{"formula": "Zn5Hg2MgS8", "sg": "P3m1", "xc": "PBEsol", "lowest zone-center optical phonon frequency (negative if imaginary) [cm⁻¹]": 20.39}
{"formula": "ZnNi2F6", "sg": "P42/mnm", "xc": "r²SCAN+U", "occupation n_3d per Zn atom": 10, "VBM-referenced center of mass of the occupied Zn 3d partial DOS [eV]": -3.20, "occupation n_3d per Ni atom": 8.1, "VBM-referenced center of mass of the occupied Ni 3d partial DOS [eV]": -1.66, "occupation n_2p per F atom": 5.8, "VBM-referenced center of mass of the occupied F 2p partial DOS [eV]": -3.26}
{"formula": "ordered Ge0.25Si0.75C", "sg": "Pmn21", "xc": "HSE06", "formation energy from the elements [eV atom⁻¹]": -0.11}
{"formula": "Fe0.5Ni0.5WO4", "sg": "P2/c", "case": "random substitutional alloy", "xc": "r²SCAN+U", "average Ni–O nearest-neighbor distance [angstrom]": 2.08, "average Fe–O nearest-neighbor distance [angstrom]": 2.12}
{"formula": "tungsten trifluoride (WF3)", "sg": "C2/m", "xc": "rVV10", "V/N [Å³ per atom]": 12.2}
{"formula": "Au2PdBa", "sg": "R-3m", "xc": "r2SCAN", "first-neighbor distance r(Pd–Au) [angstrom]": 2.74, "first-neighbor distance r(Ba–Au) [angstrom]": 3.22}
{"formula": "Ga2ZnNi2", "sg": "P-3m1", "xc": "r2SCAN", "interband ε2 at 3 eV": 15, "interband ε2 at 5 eV": 10}
{"formula": "chromium antimonate (CrSbO4)", "sg": "I41md", "xc": "r²SCAN+U", "largest altermagnetic band splitting [eV]": 0.40, "average altermagnetic spin splitting [eV]": 0.073, "energy of the lowest non-altermagnetic order relative to the lowest altermagnetic order [meV per magnetic atom]": 0.0}
{"formula": "VRh3(100) on CdO(100)", "xc": "r²SCAN+rVV10", "remark": "this method failed a lab check: work of separation", "ideal work of separation [J m-2]": 2.76}
{"formula": "Mg3Te2S", "sg": "Cc", "case": "-1.5% biaxial strain in the (001) plane", "xc": "PBEsol", "lowest zone-center optical phonon frequency (negative if imaginary) [cm⁻¹]": 38.94, "mean electronic dielectric constant ε∞": 5.319, "mean long-wavelength refractive index": 2.306}
{"formula": "CoRuZrSc", "sg": "P4mm", "xc": "HSE06", "compression modulus [GPa]": 157}
{"formula": "SnIn2Se", "sg": "I-42d", "case": "at 300 K", "xc": "r²SCAN+rVV10", "lattice contribution to the thermal conductivity [W/m-K]": 3.9, "κL (isotopically pure) [W/m-K]": 3.9, "phonon thermal conductivity κph in grains of size 100 nm [W/m-K]": 2.1, "lattice thermal diffusivity αL [mm²/s]": 3.2, "heat capacity at constant volume (Cv) [MJ/(m³ K)]": 1.23, "anharmonic linewidth/frequency (heat-capacity-weighted, %)": 2.1}
{"formula": "C16 NiZr2", "case": "+2.25% uniaxial strain along [110], other dimensions held", "xc": "PBEsol", "lowest zone-center optical phonon frequency (negative if imaginary) [cm⁻¹]": 120.7}
{"formula": "CuIr8", "sg": "I4/mmm", "xc": "r2SCAN", "calculated bandgap [eV]": 0.00}
{"formula": "Ag5Mg5La2", "sg": "Pmmm", "xc": "r2SCAN", "density of states at the Fermi level [per eV per atom]": 0.64}
{"formula": "LaH2/AlGaN2(10-10) interface", "xc": "r²SCAN with HSE06 band edges", "remark": "this method failed its lab check", "Schottky barrier to the conduction band [eV]": 2.11, "Schottky barrier to the valence band [eV]": 2.07}